Calculated properties

## AgCu$_7$ in P$\bar{1}$
r²SCAN results
CIE L*: 85
color coordinate a*: 0.00
yellowness (b*): 9
chroma in the CIE L*a*b* colour space: 9

## Ga$_2$CaS$_4$ in Fddd
r²SCAN results
mean force-constant self-term for Ca: 50 N/m
mean force-constant self-term for Ga: 192 N/m
mean force-constant self-term for S: 140 N/m

## Ni$_3$Co$_2$Fe$_2$ in C2/m
r²SCAN results
average QTAIM atomic volume of Fe: 10.5 Å³
average QTAIM atomic volume of Co: 11.3 Å³
average QTAIM atomic volume of Ni: 11.3 Å³

## V6B3C in Amm2
HSE12 results
calculated E$_g$: 0.00 eV

## FeCuAgF$_6$ in C2/c
r2SCAN+U results
bulk elastic modulus: 48 GPa

## Hf$_4$EuLa$_3$O$_{14}$ in R$\bar{3}$m
r²SCAN results
E$_{hull}$: 0.0 meV atom⁻¹
crystal binding energy relative to isolated atoms: 7.37 eV atom⁻¹
density ρ: 8.11 g/cm³
E$_{form}$ (SOC): -3.775 eV atom⁻¹

## NbTi$_7$N$_8$SBr$_7$ in P4mm
r²SCAN results
ΔH$_f$: -1.49 eV atom⁻¹

## Cr$_4$AuS$_8$ in F$\bar{4}$3m
HSE06 results
calculated E$_g$: 0.00 eV